DFT results

formula  space group  system  theory  remark  result
Nb₄GaC₂P  P-6m2  -  PBEsol  doubtful: the average over energy may be far from the value at the Fermi level itself, and can even change the other way  density of states within about 0.2 eV of the Fermi energy 0.372 states/eV per atom
Pd₇InP₂  I4/mmm  -  r2SCAN  -  bare intraband plasma frequency ħω_p 4.47 eV; smallest eigenvalue of the unscreened plasma frequency tensor 4.37 eV; energy of the lowest-lying plasmon 16.07 eV; plasmonic FOM (−Re ε/Im ε) at 633 nm 0.34; solar absorptance of an opaque sample 40 %; light transmittance τ_v of a 10 nm layer 27 %
PbTi₂SnO₆  Fm-3m  external pressure of 4 GPa  HSE06  -  average volume per atom 12 Å3/atom
ordered Cd₀.₅Zn₀.₅Se₀.₅Te₀.₅  P3m1  -4.5% (0001) biaxial strain  Stillinger-Weber (force field)  without LO-TO splitting  highest-frequency Γ mode without LO–TO splitting 323 1/cm
Sr₂PbZrO₆  P2₁/c  temp. 600 K  r2SCAN  -  phonon frequency below which 50% of the heat is carried for a grain size of 100 nm 64 1/cm; phonon frequency below which 90% of the heat is carried for a grain size of 100 nm 293 1/cm
Cd₃MnFe₇GaS₁₆  C2  -  r2SCAN  -  magnetization M 0.0 μB/atom
SrPt₂CuGa  I-4m2  -  r2SCAN  -  Im ε_inter at ħω = 0.5 eV 102; Im ε_inter at ħω = 0.75 eV 40; Im ε_inter at ħω = 1 eV 19; Im ε_inter at ħω = 1.25 eV 14; Im ε_inter at ħω = 1.5 eV 13; Im ε_inter at ħω = 2 eV 15
La₃RhO₆(21-34) slab  R-3  La₃RhO₆-terminated, with La₃RhO₆ beneath, from the bulk band edges  r2SCAN  -  surface EA 1.5 eV
La₄Pt₃Ag  Pmm2  -  r2SCAN  -  total DOS at the Fermi energy calculated with SOC 0.77 per eV per atom
ordered In₀.₅Al₀.₅P₀.₅Sb₀.₅  P-4m2  -  PBEsol  doubtful: the gap is so narrow that the bands may be crossed or inverted  calculated bandgap energy 0.1 eV
Cd₂ZnSe₃  Imm2  indium substitutional on cadmium, growth conditions giving the lowest defect formation energy  r2SCAN+rVV10 with HSE06 band edges  -  formation energy in the +1 charge state with the Fermi level at the valence band maximum -1.17 eV; formation energy in the 0 charge state with the Fermi level at the valence band maximum 0.52 eV
Zr₅CSb₃  Pnma  -  r2SCAN  -  bulk elastic modulus 104 GPa
Rb₃La₃PuS₈  R-3m  -  r2SCAN+rVV10  -  spontaneous magnetization 0.098 T
amorphous As17Te83  -  -  r2SCAN+rVV10  a learned potential made the glass; this method failed its lab check; its conductivities tend to be low  thermal conductivity at 300 K from Allen-Feldman theory 0.132 W m-1 K-1; thermal diffusivity at 300 K 0.115 mm²/s
CaLi₂In  Fm-3m  -  HISS+SOC  -  density of states within about 0.2 eV of the Fermi energy 0.498 states/eV per atom; mean Fermi speed 5.275 10⁵ m/s
ordered Cd₀.₁₂₅Hg₀.₅Zn₀.₃₇₅Te  P3m1  -  PET-OMat-S (machine-learned potential)  -  C44 13.18 GPa; ν (Hill average) 0.317; v_L (polycrystal) 2.927 km s⁻¹; v_t (polycrystal) 1.516 km s⁻¹; Debye characteristic temperature from elastic data 155.9 K
LaV₂Ge₂  I4/mmm  -  r2SCAN  With all its spins parallel, the crystal lies 58 meV per spin above this order in r2SCAN, which is far less than in the model. So its spins don't follow the model, and none of these values can be relied on  paramagnetic Curie–Weiss temperature -1460 K
Zr₂V₃Ru(0001) slab  P6₃/mmc  terminated by 3 V, with Zr beneath  r2SCAN  -  work function φ 4.3 eV
Tl2PaU2Se6  C2/m  -  r2SCAN+rVV10  -  magnetization M 0.6 μB/atom
PdIr₂F₉  P321  -  r2SCAN  may be too low, without LO-TO splitting  max. phonon frequency 600 1/cm
RbTl₂Al₃F₁₂  R-3m  -  r2SCAN  -  electric field gradient V_zz at Rb 2.58 ×10²¹ V/m²; Rb quadrupolar asymmetry parameter η_Q 0.00; size of the Rb NMR quadrupolar coupling C_Q 8.32 MHz; highest Rb NQR frequency 4.16 MHz; electric field gradient V_zz at Tl -14.2 ×10²¹ V/m²; Tl quadrupolar asymmetry parameter η_Q 0.00
C₁₇H₁₄O₅S  P-1  -  r2SCAN+rVV10  -  hole effective mass m_h* at 12° to the [1−10] axis 3.3 m_e; hole effective mass m_h* at 17° to the [110] axis 19 m_e
Cs3MoO3H3  R3  +1% uniaxial strain along [1-100]  WC  doubtful  hole effective mass (harmonic mean over directions) 8.717 m_e
TaNi₄Al₃  R-3m  -  r2SCAN, for the best-conducting or the mean polarisation  above a zero of ε1 at 1.20 eV that is too damped to count  lowest plasmon energy for the electric field along the most conductive direction or averaged over directions 18.40 eV
Cs3Na3CdCl8  R-3m  -  r2SCAN+rVV10  -  average volume per atom 31 Å3/atom
BaZrCu  P4/nmm  -  PBEsol  -  bulk elastic modulus 40 GPa
Tb5NiS4  C2/m  -  r2SCAN  -  formation energy from the elements -1.9 eV atom⁻¹
EuHg7Zn8Se8S8  R3m  (01-18) surface  r2SCAN+rVV10  -  surface energy per unit area 0.5 J m-2
FeSn(PO4)2  P21/m  (10-1) surface, ending in 2 O over SnO  r2SCAN+U  -  shift of the outer O atoms toward the vacuum, relative to the slab midplane -0.03 Å
MgCr₆P₄(10-10) slab  P-6m2  Cr-terminated, with 2 P beneath  r2SCAN  -  work function φ 4.5 eV
SrCaAuBi  F-43m  -  r2SCAN+rVV10  -  Sr phonon band center 108 1/cm; Ca phonon band center 137 1/cm; Au phonon band center 33 1/cm; Bi phonon band center 70 1/cm
a-Si₃₈Te₃₄Ge₂₈  -  -  r2SCAN+rVV10  a learned potential made the glass  density 4.449 g/cm^3; E-modulus 45.511 GPa; ⟨CN⟩ 3.333; mean bond length 2.500 Å; formation energy relative to the pure elements 0.112 eV atom⁻¹